Q: What does DFT-HSE06 give for MgRh2Pt (space group Imma)?
A: The calculated energy gap is 0.0 eV.

Q: What does DFT-r2SCAN give for ordered Sr$_{3}$As$_{0.5}$P$_{0.5}$Sb (space group Pmm2)?
A: The conduction-band effective mass is 0.50 m₀.

Q: What does DFT-r2SCAN give for the point defect V$_{La}^{0}$ in alpha-ThSi2-type LaGe$_{2}$ (space group I4$_{1}$/amd) (La-rich)?
A: The unrelaxed formation energy E$_{f}$ is 4.03 eV.

Task: estimate the r2SCAN+rVV10 result for the (101) face of YZrSb (space group I4/mmm) (top layer a half-occupied layer of Zr, then Y).
Answer: electron work function 3.2 eV

Task: estimate the DFT-r2SCAN result for ZnGa$_{2}$Se$_{3}$S (space group P1).
Answer: Frohlich constant for electrons 0.457, polaron binding energy E$_{pol}$ (electron) 15 meV, electron effective mass including polaronic renormalisation 0.20 m₀, valence-band Fröhlich constant 0.984, polaron binding energy for holes 32 meV and hole effective mass including the polaron correction 0.85 m₀

Q: What does DFT-r2SCAN give for Cr$_{4}$ZnGaN$_{2}$ (space group P-6m2) (remark: metallic, and in good metals electrons carry most of the heat)?
A: The ratio of bulk modulus to shear modulus is 1.33, the longitudinal sound velocity is 6.55 km s⁻¹, the v$_{t}$ is 4.01 km s⁻¹, the mean sound velocity v$_{m}$ is 4.43 km s⁻¹, the Debye temperature is 582 K and the amorphous limit of the lattice thermal conductivity is 1.6 W/m·K.

Task: estimate the r2SCAN shifted to the HSE06 gap with spin–orbit coupling result for SrPb2Br6 (space group C2/m).
Answer: long-wavelength limit of the optical refractive index n$_{∞}$ 2.10, ion-clamped dielectric constant 4.40, index of refraction n for 589 nm light 2.20, Δn(λ → ∞) 0.049, birefringence at a wavelength of 589 nm 0.061 and V-number 13

Task: estimate the r2SCAN shifted to the HSE06 gap result for ordered Rb$_{1.5}$K$_{0.5}$OsO$_{4}$ (space group P-3m1).
Answer: ordinary refractive index at 589 nm 1.86 and refractive index at 589 nm for light polarized along c 1.91

Task: estimate the r2SCAN+U result for YbCrF$_{5}$ (space group C2/c).
Answer: density of states at the Fermi energy 0.82 per eV per atom

Q: What does r2SCAN+rVV10 shifted to the HSE06 gap give for AgMg$_{2}$GaTe$_{4}$ (space group I-42m)?
A: The long-wavelength limit of the optical refractive index n$_{∞}$ is 2.58, the ion-clamped dielectric constant is 6.65, the index of refraction n for 589 nm light is 2.92, the Δn(λ → ∞) is 0.039, the birefringence at a wavelength of 589 nm is 0.046 and the lowest photon energy with direct absorption coefficient α$_{dir}$ ≥ 1 μm⁻¹ is 2.27 eV.

Task: estimate the DFT-r2SCAN result for Na$_{2}$Be$_{2}$F$_{7}$ (space group C2/m).
Answer: electron mass 2° off the a-axis 2.2 m₀

Q: What does DFT-r2SCAN give for Sr$_{4}$Fe$_{3}$RuO$_{12}$ (space group P4/mmm)?
A: The ⟨μ$_{spin}$(Ru)⟩ including induced moments is 2.58 μB.

Task: estimate the r2SCAN+rVV10 result for C12H12F3NO3S (space group P1).
Answer: N 2p orbital occupancy per atom 3.5, centroid of the occupied N 2p PDOS (E$_{VBM}$ = 0) -4.56 eV, S 3p orbital occupancy per atom 1.5, centroid of the occupied S 3p PDOS (E$_{VBM}$ = 0) -6.90 eV, F 2p orbital occupancy per atom 5.1 and centroid of the occupied F 2p PDOS (E$_{VBM}$ = 0) -5.74 eV

Task: estimate the DFT-r2SCAN result for CaRhAu (space group Imma).
Answer: color coordinate L* 82, CIE a* -1, CIELAB b* 5 and CIELAB chroma 5

Task: estimate the MS2 result for rock-salt ThS.
Answer: formation energy from the elements -1.9 eV per atom
As measured, ThS (Fm-3m) has a formation enthalpy of -399.6 kJ/mol (cubic, 298 K).

Q: What does r2SCAN+rVV10 give for CuIn$_{2}$Se$_{4}$ (space group I-4)?
A: The intensity reflection coefficient at 450 nm is 29 %, the intensity reflection coefficient at 550 nm is 20 %, the intensity reflection coefficient at 633 nm is 16 % and the intensity reflection coefficient at 650 nm is 16 %.